Calculated properties

Within r2SCAN meta-GGA, trigonal TiRu2VN4 [No. 156] is found to have a cell volume (8 atoms) of 77.44 Å³.
Within rVV10, triclinic C12H14Cl2N2O8 [No. 2] is found to have a unit-cell volume (38 atoms) of 379.1 Å³ and a volume per atom of 9.975 Å³.
orthorhombic CoYb3 [No. 62] was studied in r2SCAN meta-GGA, where its unit cell volume (Z = 4) equals 400.7 Å³.
Within r2SCAN+U, orthorhombic VTiO4 [No. 65] is found to have a unit cell volume of 121.6 Å³ and a number of atoms in the cell of 12.
Within PBE+D3(BJ), hexagonal indium monosulfide [No. 194] is found to have a conventional cell volume of 209.0 Å³ and a number of formula units Z of 4.
orthorhombic Ru2W2CN [No. 44] was studied in PET-OMAD-S (machine-learned potential), where its unit cell volume (12 atoms) equals 141.8 Å³.
Within LAK, perite BiPbO2Cl is found to have a volume of the conventional unit cell (20 atoms) of 416.4 Å³.
Within PET-OMat-S (machine-learned potential), tetragonal AlGa2InAs4 [No. 111] is found to have a unit cell volume of 201.1 Å³, a number of atoms in the cell of 8 and a volume per atom of 25.13 Å³.